First-principles data

ordered Mg0.125Cd0.875Te2 (space group P-1) (temperature: 900, bands: hse06, carriers: electrons, doping: 19) was studied in AMSET without the carriers' screening of phonons (r2SCAN's bands fitted to HSE06's, with spin-orbit coupling), where its mobility of electrons at 900 K by AMSET equals 12 cm²/(V s), its mobility of electrons at 900 K by AMSET along the second-best axis equals 12 cm²/(V s), its share of polar phonons in the pure crystal's scattering of electrons at 900 K equals 94 %, its rate at which polar phonons scatter electrons in the pure crystal at 900 K equals 204.4 per ps, its mobility with 10¹⁹ electrons per cm³ at 900 K by AMSET equals 11 cm²/(V s) and its conductivity with 10¹⁹ electrons per cm³ at 900 K by AMSET equals 17 S/cm.